Computed values

## Cs₂LiCmCl₆ (Fm3̄m)
r2SCAN+rVV10 results
distance to the convex hull: 0.0 meV per atom
E_coh: 3.99 eV/atom
volumetric mass density: 4.21 g/cm3
total moment μ_tot: 7 μB per formula unit
ΔH_f (incl. SOC): -2.463 eV/atom

## Heusler MnCo₂Sn
LDA results
magnetization M: 1.25 μ_B/atom
experimental value: saturation moment per atom = 1.24 μB (low temperature compared to Tc, SQUID magnetometry)